Simulation summary

Task: estimate the r2SCAN meta-GGA result for orthorhombic Ag2HgSiS4 [Pmn2_1].
Answer: unit cell volume 357.8 Å³, number of atoms in the cell 16 and volume per atom 22.36 Å³

Task: estimate the r2SCAN meta-GGA result for ScFeGe [Pnnm].
Answer: unit cell volume 197.2 Å³ and number of atoms in the cell 12